DFT results

Within DFT (r2SCAN), Ra2Ru2O7 in R-3m is found to have a volume of the conventional unit cell (hexagonal axes, 66 atoms) of 964.3 Å³ and a volume per atom of 14.61 Å³.